Calculated properties

Within r2SCAN+rVV10, K2PmInCl6 (R3) (remark: 4f levels left out) is found to have a calculated bandgap of 3.80 eV. Ru3Ga2B2 (Cmmm) (+2.4% uniaxial strain along [001]) was studied in r²SCAN, where its calculated bandgap equals 0.00 eV. PbGa2O4 (Ama2) was studied in G0W0 with spin-orbit coupling, where its calculated bandgap equals 5.40 eV. NaClF2 (R-3m) was studied in HSE06, where its calculated bandgap equals 4.20 eV. Within r²SCAN, CePt2Sn2 (P4/nmm) is found to have a calculated bandgap of 0.00 eV. Experiment gives CePt2Sn2 (phase not stated) a band gap of 0 eV (a metal, no gap). Within LDA+SOC, NH4At (Imm2) (-2% biaxial strain in the (001) plane) is found to have a calculated bandgap of 1.99 eV. Within HSE06, MgPb2S3 (Immm) is found to have a calculated bandgap of 1.17 eV. Within HSE06, HgCd2S3 (Cc) is found to have a calculated bandgap of 1.52 eV. Na6MnBr6Cl2 (Fm-3m) was studied in HSE06, where its calculated bandgap equals 4.91 eV. Within mBEEF, niggliite (PtSn) (+1.6% biaxial strain in the (11-20) plane) is found to have a calculated bandgap of 0.00 eV. In the lab, unstrained PtSn (B8_1, P63/mmc) shows a band gap of 0 eV (a metal, no gap). Li7O2Cl3 (I4/mmm) was studied in HSE06, where its calculated bandgap equals 6.57 eV. K3NpO2F5 (I41/a) was studied in r2SCAN+U, where its calculated bandgap equals 2.21 eV. Within HSE06, MnSO4 (P-1) is found to have a calculated bandgap of 4.40 eV. Within HSEsol, InCu2Bi (Pmmn) is found to have a calculated bandgap of 0.00 eV. Within HSE06, C12H28N6NiO6 (P-1) is found to have a calculated bandgap of 3.59 eV. Within r2SCAN+rVV10, NbI5Br (Cm) is found to have a calculated bandgap of 0.00 eV. Within HSE06, the (110) facet of Ir3PtAl4 (P4/mmm) (4.1 Å film) is found to have a calculated bandgap of 0.00 eV. gamma-P3N5 was studied in r²SCAN, where its calculated bandgap equals 3.22 eV. Measurements on P3N5 (amorphous) find an optical gap of 5.1 eV (film, approximate value). Cu2CdSiSe2Te2 (C2) was studied in HSE06, where its calculated bandgap equals 1.37 eV. Li2WN2 (P63/mmc) was studied in HSE06, where its calculated bandgap equals 1.27 eV. HoYN2 (R-3m) was studied in HSE06 (remark: 4f levels left out), where its calculated bandgap equals 1.00 eV. NaYCr2O8 (I-4m2) was studied in HSE06, where its calculated bandgap equals 3.51 eV. RhAs2 (P21/c) was studied in GW (G0W0@HSE06), where its calculated bandgap equals 1.05 eV. In the lab, it shows an optical gap of 1.15 eV (powder, 298 K, diffuse reflectance). MgLaCuP2 (P3m1) was studied in PBEsol+D3(BJ), where its calculated bandgap equals 0.42 eV. Sc4In2O9 (P-3c1) was studied in HSE06, where its calculated bandgap equals 5.36 eV. SrCaPdSi3 (Fmmm) was studied in r²SCAN, where its calculated bandgap equals 0.00 eV. Ca3Au2Zn2As4 (P-3m1) was studied in HSE06, where its calculated bandgap equals 0.00 eV. Within HSE06, SrNdCrRuO6 (P21) (remark: 4f levels left out) is found to have a calculated bandgap of 1.97 eV. ordered Sn0.25Si0.75 (Cm) (+3% biaxial strain in the (001) plane) was studied in HSE06, where its calculated bandgap equals 0.69 eV. ordered SrS0.5Se0.5 (R-3m) was studied in HSE06, where its calculated bandgap equals 3.20 eV. Within HSE06, AlGaWO6 (P-31c) is found to have a calculated bandgap of 3.80 eV. Within HSE06, TcAlGe (I4mm) is found to have a calculated bandgap of 0.99 eV.